DFT results

At the r2SCAN level, Nb2MoRh9 (P4/mmm) shows an average net Bader charge per Nb atom of 1.50 e, an average net Bader charge per Mo atom of 1.04 e and an average net Bader charge per Rh atom of -0.45 e.